## PdYTeO6 [P-31c, no. 163]
r²SCAN and HSE06 results
ε(0): 12.9

## Mg3Ca4H14 [P-62m, no. 189]
DFT (r2SCAN) results
ε(0): 13.0

## AlAgS2 [Pna2_1, no. 33], at 4 gigapascals
r²SCAN+D4 results
ε(0): 7.3

## rock-salt NaF [Fm-3m]
HSE06+D3 results
ε(0): 4.5
expt.: static permittivity = 5 (298 K)